[r²SCAN+rVV10] HgZn2Te2Se(110) (space group Cmc21, #36): surface energy per unit area = 0.33 J/m²
[r2SCAN] BaAu2O2(103) (space group I41/amd, #141): surface energy per unit area = 0.59 J/m²
[r²SCAN+U] Na2BaMnV2O8(0001) (space group P-3, #147) (remark: may be polar): surface energy per unit area = 1.65 J/m²
[r2SCAN] Hf3ZrN(20-1) (space group Pm, #6): surface energy per unit area = 2.17 J/m²
[SevenNet-l3i5 (machine-learned potential)] Y2Au2Bi(100) (space group P4/mbm, #127), 7.9 Å film: surface energy per unit area = 0.74 J/m²
[HSEsol] Ca2MoO5(100) (space group C2, #5), 8.6 Å film (remark: doubtful: it includes the strain energy of another functional's geometry): surface energy per unit area = 1.06 J/m²
[PBEsol] Y8TiN6(01-18) (space group R-3, #148): surface energy per unit area = 1.58 J/m²
[r2SCAN] LiMgInMo3O12(01-1) (space group P-1, #2), 3 O termination above 2 O and LiMgInO: surface energy per unit area = 0.31 J/m²